Computed values

Calculations on Zn2Cd3In2S8 (zinc cadmium indium sulfide) (F222) with MS0 (remark: doubtful: it includes the strain energy of another functional's geometry) yield an excess enthalpy over a mechanical mixture of I-4m2 Zn5In2S8 and I-4m2 Cd5In2S8 of 6.844 meV per atom.